According to r2SCAN, tetragonal CsO2 in I4/mmm ((110) biaxial strain, ε = +1%) has a strain normal to the (110) plane of -0.287 %.
According to PBEsol, Nd2NiO4 in I4/mmm (-2% biaxial strain in the (110) plane) has a strain normal to the (110) plane of 1.197 %.
At the PBEsol level, Ga2InP3 in I-4m2 ((110) biaxial strain, ε = +2.25%) shows a strain normal to the (110) plane of -2.247 %.
At the PBEsol level, NaLaTa2O6 in P4/mmm (+1% biaxial strain in the (110) plane) shows a strain normal to the (110) plane of -1.008 %.